Simulation summary

HSE06 predicts that the Se 3d5/2 photoelectron line of Ag1 Se2 Tm1 (P2_12_12_1) has an electron binding energy with the valence band edge Ev taken as zero of 52.71 eV.

r²SCAN+rVV10 gives C14H15Br2NO (P-1) an electron density-of-states effective mass of 5.3 mₑ, a conduction-band effective DOS at 300 K of 3.1e+20 cm^-3, an energy difference between the first and second conduction bands of 0.09 eV, an effective mass of holes of 2.9 mₑ, a mdh* of 2.4 mₑ and an effective DOS Nv (T = 300 K) of 9.5e+19 cm^-3.